r2SCAN gives AuSn with In on 2 of 10 Sn sites a volume change on forming from the elements of 1.61 %, a heat of formation of -0.216 eV/atom and an energy above competing phases of -0.011 eV/atom. r2SCAN predicts that tetragonal Zr4AuAs (space group P4/mcc) has an energy above hull of 61 meV/atom, a cohesive energy of 5.54 eV/atom, a states at Fermi level of 0.69 per eV per atom, an unenhanced Sommerfeld coefficient of 9.78 mJ/(mol K²), a density of 8.60 g/cm³ and a formation energy with spin-orbit coupling of -0.715 eV/atom. r2SCAN gives monoclinic La2ZnIrO6 (space group P21/c) an isochoric heat capacity (50 K) of 41 J/(mol K), an isochoric heat capacity (100 K) of 100 J/(mol K), an isochoric heat capacity (200 K) of 173 J/(mol K), an isochoric heat capacity (298 K) of 206 J/(mol K), an isochoric heat capacity (600 K) of 237 J/(mol K) and an isochoric heat capacity (1000 K) of 245 J/(mol K). PBEsol gives trigonal SrAg2S2 (space group P-3m1) an entropy at 298.15 K of 199.85 J/(mol K). r2SCAN predicts that trigonal VMnRu (space group P3m1) has an energy above hull of 43 meV/atom, a cohesive energy of 4.97 eV/atom, a states at Fermi level of 0.58 per eV per atom, an unenhanced Sommerfeld coefficient of 4.11 mJ/(mol K²) and a density of 8.52 g/cm³. PBEsol+DMFT gives tetragonal CaRuFeP2 (space group I-4m2) an electronic heat capacity coefficient γ of 4.745 mJ/(mol K²). r2SCAN gives cubic HfAuGa (space group F-43m) a vibrational entropy (50 K) of 12.9 J/(mol K), a vibrational entropy (100 K) of 41.1 J/(mol K), a vibrational entropy (200 K) of 84.3 J/(mol K), a vibrational entropy (298 K) of 112.5 J/(mol K), a vibrational entropy (600 K) of 163.8 J/(mol K) and a vibrational entropy (1000 K) of 201.6 J/(mol K). r2SCAN gives orthorhombic Ta14NbV (space group Cmmm) an energy above hull of 29 meV/atom, a cohesive energy of 7.65 eV/atom, a states at Fermi level of 1.16 per eV per atom, an unenhanced Sommerfeld coefficient of 43.8 mJ/(mol K²), a density of 15.59 g/cm³ and a formation energy with spin-orbit coupling of 0.006 eV/atom. PBEsol+DMFT predicts that tetragonal NiPtAl4 (space group P4/mmm) has an electronic heat capacity coefficient γ of 5.784 mJ/(mol K²). PBEsol+DMFT predicts that orthorhombic Pd2Co2Ni2Si3 (space group Amm2) has an electronic heat capacity coefficient γ of 18.099 mJ/(mol K²). r2SCAN predicts that Ca3Al2Ge3O12 (space group Ia-3d) has an isochoric heat capacity (50 K) of 26 J/(mol K), an isochoric heat capacity (100 K) of 114 J/(mol K), an isochoric heat capacity (200 K) of 268 J/(mol K), an isochoric heat capacity (298 K) of 358 J/(mol K), an isochoric heat capacity (600 K) of 454 J/(mol K) and an isochoric heat capacity (1000 K) of 482 J/(mol K). PBEsol+DMFT predicts that orthorhombic Ta3TiW4 (space group Cmmm) has an electronic heat capacity coefficient γ of 19.120 mJ/(mol K²). PBEsol+DMFT gives TiTaCo3Ir (space group R3m) an electronic heat capacity coefficient γ of 40.206 mJ/(mol K²). PBEsol+DMFT predicts that orthorhombic LaScPtCoZn4 (space group Amm2) has an electronic heat capacity coefficient γ of 13.016 mJ/(mol K²). r2SCAN gives orthorhombic BaTb2ZnO5 (space group Pnma) an isochoric heat capacity (50 K) of 40.5 J/(mol K), an isochoric heat capacity (100 K) of 95.4 J/(mol K), an isochoric heat capacity (200 K) of 161.1 J/(mol K), an isochoric heat capacity (298 K) of 189.9 J/(mol K), an isochoric heat capacity (600 K) of 214.2 J/(mol K) and an isochoric heat capacity (1000 K) of 220.5 J/(mol K). PBEsol+DMFT gives Zr3Ni2Ga (space group P4/mmm) an electronic heat capacity coefficient γ of 14.448 mJ/(mol K²). PBEsol+DMFT predicts that tetragonal HfTa2V3C6 (space group P4/mmm) has an electronic heat capacity coefficient γ of 17.81 mJ/(mol K²). ab initio molecular dynamics (r2SCAN, at a learned potential's melting point) predicts that cubic PrPtBi (space group F-43m) has a heat of fusion by ab initio dynamics of 110.4 kJ/mol, a change of volume on melting of 4.8 %, a volume of the crystal at the calculated melting point, by ab initio dynamics of 28.84 Å³ per atom, a density of the melt at the calculated melting point, by ab initio dynamics of 9.98 g/cm³, a mean diffusion coefficient of the melt's atoms at the calculated melting point, by ab initio dynamics of 1.9 10⁻⁵ cm²/s and a density of states at the Fermi level of the melt at the calculated melting point, by ab initio dynamics of 0.53 per eV and atom. r2SCAN+rVV10 predicts that Al0.68Mg0.32Ox glass (remark: a learned potential made the glass) has a vibrational entropy at 300 K of 1.68 k_B per atom and a zero-point energy of 86.3 meV/atom. PBEsol+DMFT predicts that orthorhombic MoCu (space group Pmmn) has an electronic heat capacity coefficient γ of 2.966 mJ/(mol K²). r2SCAN gives tetragonal Sc4Mg3Zr (space group P4/mmm) an energy above hull of 16 meV/atom, a cohesive energy of 3.39 eV/atom, a states at Fermi level of 0.85 per eV per atom, an unenhanced Sommerfeld coefficient of 16.08 mJ/(mol K²) and a density of 3.02 g/cm³. r2SCAN+U gives MnHfO4 (space group P2/c) a vibrational entropy (50 K) of 6.0 J/(mol K), a vibrational entropy (100 K) of 22.8 J/(mol K), a vibrational entropy (200 K) of 63.6 J/(mol K), a vibrational entropy (298 K) of 101.4 J/(mol K), a vibrational entropy (600 K) of 188.4 J/(mol K) and a vibrational entropy (1000 K) of 260.4 J/(mol K). r2SCAN predicts that tetragonal Y2MgAu4Zn3 (space group P-4m2) has an energy above hull of 77 meV/atom, a cohesive energy of 3.39 eV/atom, a states at Fermi level of 0.45 per eV per atom, an unenhanced Sommerfeld coefficient of 10.7 mJ/(mol K²), a density of 9.99 g/cm³ and a formation energy with spin-orbit coupling of -0.606 eV/atom. r2SCAN gives rhombohedral Cs2LaU3O12 (space group R-3m) an energy above hull of 81 meV/atom, a cohesive energy of 6.16 eV/atom, a states at Fermi level of 0.44 per eV per atom, an unenhanced Sommerfeld coefficient of 18.5 mJ/(mol K²), a density of 5.98 g/cm³ and a formation energy with spin-orbit coupling of -3.120 eV/atom.